{"compound": "Cu6InO8", "space_group": "Fm-3m", "method": "r2SCAN meta-GGA", "unit cell volume (60 atoms) [Å³]": 764.4, "volume per atom [Å³]": 12.74}
{"compound": "cubic CuInSn", "space_group": "F-43m", "method": "PET-OMat-S (machine-learned potential)", "cell volume V [Å³]": 263.9, "number of atoms in the cell": 12}